1. Al₂Cu₂PdNiHf₂ (#115): r2SCAN mean atomic volume 14.8 Å³ per atom
2. Sr6LaCuAl4Os4O24 (P1): r2SCAN+U ρ 7.20 g/cc
3. RuCoP (#62): r2SCAN average QTAIM charge of Co 0.22 e, average QTAIM charge of Ru 0.15 e, average QTAIM charge of P -0.37 e
4. cesium zinc orthophosphate (#62): HSE06 electronic contribution to the dielectric constant 2.51, refraction index 1.58, Δn 0.010, optical reflectivity at photon energies below Eg 0.051, electronic contribution to the polarizability 9.45 Å³ per formula unit
5. ordered CuI₀.₇₅Cl₀.₂₅ (#215), biaxial ε∥ = -0.5%, (001) plane: r2SCAN effective mass of electrons 0.21 m0
6. MoTi₃Bi₆O₁₈ (#1): r2SCAN energy separation between the two highest valence bands 0.01 eV
7. Sc₂CoO₄ (#227), evaluated at temperature T = 300 K: r2SCAN+U median free path of the heat carriers 120 nm, median phonon group velocity (heat-carrying modes) 3.9 km/s, median phonon scattering time for heat-carrying modes 27 ps
8. HgTiSe₂ (#160): PET-MAD-S 1.6 (machine-learned potential) (remark: without LO-TO splitting) top zone-centre optical mode 327 cm^-1
9. Ni₂La₃P₂N₃ (#139): r2SCAN C_abs/V of a small sphere in water (400–700 nm) 10 μm²/μm³, C_abs/V of a small sphere in water (700–1350 nm) 12 μm²/μm³
10. PuBa₂K₃O₆ (#12): r2SCAN+U VBM offset between the two spin channels 0.72 eV, fully spin-polarised energy range at the bottom of the conduction band 0.40 eV
11. Al₂Mg₂Te₂S₃ (#164): r2SCAN+rVV10 shear modulus of elasticity 22 GPa, Young's modulus E 54 GPa
12. C10H6CuN4NiS4 (P42/mmc): r2SCAN+rVV10 largest sphere-integrated spin magnetic moment 0.60 μ_B
13. SnPbBa (#62): r2SCAN+rVV10 ρ 6.98 g/cc, E_compound − E_competing phases 35 meV/atom, cohesive energy 3.58 eV per atom
14. ordered CaS₀.₅Se₀.₅ (#166), biaxial ε∥ = -1.5%, (0001) plane: r2SCAN frequency of the lowest Γ-point optical mode (negative values denote imaginary frequencies) 153.2 cm^-1, average lattice thermal conductivity at 300 K 11.78 W/mK, phonon thermal conductivity perpendicular to the c-axis at 300 K 11.95 W/mK, c-axis component of the lattice thermal conductivity tensor at 300 K 11.45 W/mK, mean κ_lat of the monoisotopic crystal at T = 300 K 12.62 W/mK
15. Hf3IrCu2Al3 (P-62m), (10-10) surface, ending in Hf over Cu: r2SCAN azimuthally averaged tensile surface stress 0.6 N/m
16. Al₆NiLa (#123): r2SCAN Vzz(La) 7.97 ×10²¹ V/m², (Vxx − Vyy)/Vzz at the La site 0.00, abs(CQ) for La 39.7 MHz, highest nuclear quadrupole resonance frequency of lanthanum 8.51 MHz, Vzz(Ni) 0.25 ×10²¹ V/m², (Vxx − Vyy)/Vzz at the Ni site 0.00
17. zinc rhodate spinel: r2SCAN shear modulus of elasticity 63 GPa, Young's modulus E 171 GPa
18. wurtzite gallium mononitride (#186), Cd_Ga–As_N: r2SCAN (remark: As_N–Cd_Ga can rearrange into a lower defect) E(+1/0) - E_VBM 0.17 eV, E(0/-1) - E_VBM 1.09 eV
19. Al₄GeS₇ (#31), evaluated at temperature T = 300 K: r2SCAN cutoff frequency for 50% of the phonon heat transport 143 cm^-1, cutoff frequency for 90% of the phonon heat transport 360 cm^-1
20. BaOs2O6 (P-31m): r2SCAN me* (DOS) 4.0 m0, effective conduction band density of states (300 K) 2e+20 per cm³, energy distance to the next-lowest conduction band with the same spin orientation 0.27 eV, effective mass (holes) 1.2 m0, hole density-of-states effective mass 2.0 m0, hole effective density of states (Nv) at 300 K 6.9e+19 per cm³
21. In₃Ti₂Zr₄C₃ (#15): r2SCAN 5p orbital population per In atom (occupied states) 2.3, occupied In 5p band center relative to the Fermi level -2.40 eV, 2p orbital population per C atom (occupied states) 3.3, occupied C 2p band center relative to the Fermi level -3.28 eV
22. K2ScSbTe4 (P2/m): r2SCAN+rVV10 shifted to the HSE06 gap static refractive index n(0) 3.14, electronic contribution to the dielectric constant 9.86, optical constant n at 589 nm 4.76, double refraction at long wavelengths 0.603, birefringence at 589 nm 2.401, photon energy at which the direct absorption coefficient reaches 1 μm⁻¹ 1.76 eV
23. NiAgIn4 (P4/mmm): r2SCAN+rVV10 enthalpy of formation -0.12 eV per atom
24. ZrNBr on WS2: r2SCAN+rVV10 with HSE06 band edges (remark: this method failed a lab check: barrier for holes) valence band offset Ev(WS₂) − Ev(ZrNBr) 1.155 eV